DFT results

Within r²SCAN+rVV10, SnGeS₂ (space group P2₁/m, monoclinic) is found to have a net moment of 0.00 μB/formula unit.

Within PBEsol+SOC, NiSnO3 (space group R-3) (remark: other calculations of this phase find no net moment) is found to have a net moment of 2.00 μB/formula unit.

GdHf₁₆V(CN₂)₉N₁₈ (space group Cm, monoclinic) was studied in r2SCAN (remark: the magnetic order is undecided), where its net moment equals 7.00 μB/formula unit.

Within PBE, CsKMoF6 (space group F-43m) (remark: another spin order may be lower) is found to have a net moment of 2.00 μB/formula unit.

BeGeAs₂ (space group Pna2₁, orthorhombic) was studied in r2SCAN, where its net moment equals 0.00 μB/formula unit.

Within r2SCAN, Ca₂SmRh (space group P3m1, trigonal) (remark: 4f moments left out) is found to have a net moment of 0.00 μB/formula unit.

Within r2SCAN, Co₃Ir (space group I4/mmm, tetragonal) is found to have a net moment of 6.82 μB/formula unit.

iodine(I) bromide (IBr) (space group Cmcm, orthorhombic) was studied in HSE06+D3, where its net moment equals 0.00 μB/formula unit.

Within r²SCAN+U, Co₃MnO₄ (space group Pmn2₁, orthorhombic) is found to have a net moment of 4.0 μB/formula unit.

Within mBEEF, C₈H₂₄N₆NiO₄ (space group P1̄, triclinic) is found to have a net moment of 2.00 μB/formula unit.

Within PBEsol, Ta₂W₉As (space group P4/nmm, tetragonal) is found to have a net moment of 0.00 μB/formula unit.

CaMn2V2O7 (space group Cmc21) was studied in r2SCAN, where its net moment equals 0.00 μB/formula unit.

CaTi₂O₄ (space group Cmcm, orthorhombic) was studied in r²SCAN+U, where its net moment equals 0.00 μB/formula unit.

FeAu₂Ga (space group Fm3̄m, cubic) was studied in r2SCAN (remark: not the ground state), where its net moment equals 3.21 μB/formula unit.

VFe₂ (space group I4/mmm, tetragonal) was studied in PBEsol (remark: doubtful), where its net moment equals 3.19 μB/formula unit.

Within PBE, Rb₄MoSe₄ (space group P4̄3m, cubic) (remark: another spin order may be lower) is found to have a net moment of 2.00 μB/formula unit.